First-principles data

Calculations on a Ti2GaN(0001) (P63/mmc) contact to Ag2SO4(001) (Fddd) with r2SCAN+rVV10 with HSE06 band edges (remark: this method failed a lab check: a barrier's change between two metals on one substrate) yield an n-type Schottky barrier height of 0.0804 eV and a p-type Schottky barrier height of 3.08 eV. Calculations on a NiAs(10-11) (P63/mmc) contact to LaAsTe(101) (Pnma) with r2SCAN+rVV10 with HSE06 band edges (remark: this method failed a lab check: a barrier's change between two metals on one substrate) yield an n-type Schottky barrier height of 0.303 eV and a p-type Schottky barrier height of 0.152 eV. With r2SCAN with hybrid band edges, we obtain for the amorphous Sr0.9Si0.1O1.1/GaN heterojunction (remark: a learned potential made the glass; this method failed a lab check: barrier for electrons) a conduction band offset (CBO, barrier for electrons) of 1.537 eV. With r2SCAN with HSE06 band edges, we obtain for NbO on β-Ga2O3(100) (remark: this method failed its lab check) an n-type Schottky barrier height of 0.47 eV and a p-type Schottky barrier height of 3.72 eV. With r2SCAN+rVV10 with HSE06 band edges, we obtain for a NiSi2(110) (Fm-3m) contact to CdTe(110) (F-43m) (remark: this method failed a lab check: a barrier's change between two metals on one substrate) an n-type Schottky barrier height of 0.252 eV and a p-type Schottky barrier height of 1.04 eV. With r2SCAN+rVV10 with HSE06 band edges, we obtain for Tl(0001) on YOF(0001) an n-type Schottky barrier height of 2.64 eV. With r2SCAN+rVV10 with HSE06 band edges, we obtain for a Tm(0001) (P63/mmc) contact to Sm2O2Se(01-11) (P-3m1) (remark: this method failed a lab check: a barrier's change between two metals on one substrate; 4f levels left out) an n-type Schottky barrier height of 0.44 eV and a p-type Schottky barrier height of 2.53 eV. Calculations on substitutional Zr on the Ti site at the C49-TiSi2(021)/Si(110) interface (areal density 1.19 × 10¹⁴ cm⁻²) with r2SCAN meta-GGA (remark: an idealized interface; this method failed its lab check) yield a Schottky barrier height for electrons, φBn of 0.39 eV and a SBH for holes of 0.39 eV. Calculations on Al(100)/arsenene monolayer with r2SCAN+rVV10 with HSE06 band edges (remark: this method failed a lab check: a barrier's change between two contacts, against spectra) yield an n-type Schottky barrier height of 0.827 eV and a p-type Schottky barrier height of 1.278 eV. With r2SCAN with HSE06 band edges, we obtain for BeCu on a Ga2AsP(110) substrate (remark: this method failed its lab check) an n-type Schottky barrier height of 0.99 eV and a p-type Schottky barrier height of 0.81 eV. Calculations on the amorphous BScO3/GaN heterojunction with r2SCAN with hybrid band edges (remark: a learned potential made the glass; this method failed a lab check: barrier for electrons) yield a conduction band offset (CBO, barrier for electrons) of 3.04 eV. With r2SCAN with HSE06 band edges, we obtain for Au on a BP(110) substrate (remark: this method failed a lab check: a barrier's change between two contacts on one III–V crystal; this method failed a lab check: a barrier's change between two nitrides or other such compounds on Si or Ge) an n-type Schottky barrier height of 1.14 eV and a p-type Schottky barrier height of 0.803 eV. Experiment gives Au on BP a Schottky barrier for holes of 0.87 eV (300 K). Calculations on a Co(0001) (P63/mmc) contact to LiCoO2(0001) (R-3m) with r2SCAN+rVV10 with HSE06 band edges (remark: this method failed a lab check: a barrier's change between two metals on one substrate) yield an n-type Schottky barrier height of 2.49 eV and a p-type Schottky barrier height of 1.76 eV. Calculations on a Ni3Sn4(100) (C2/m) contact to NaLuS2(10-14) (R-3m) with r2SCAN+rVV10 with HSE06 band edges (remark: this method failed a lab check: a barrier's change between two metals on one substrate) yield an n-type Schottky barrier height of 1.23 eV and a p-type Schottky barrier height of 2.02 eV. With r2SCAN with HSE06 band edges, we obtain for NbSi2 on a ZnSe(110) substrate (remark: this method failed a lab check: a barrier's change between two contacts on one III–V crystal; this method failed a lab check: a barrier's change between two nitrides or other such compounds on Si or Ge) an n-type Schottky barrier height of 0.961 eV and a p-type Schottky barrier height of 1.33 eV. With r2SCAN+rVV10 with HSE06 band edges, we obtain for Fm-3m Al(111) on P63/mmc WSe2(0001) (remark: this method failed a lab check: a barrier's change between two metals on one substrate) an n-type Schottky barrier height of 0.631 eV and a p-type Schottky barrier height of 0.785 eV.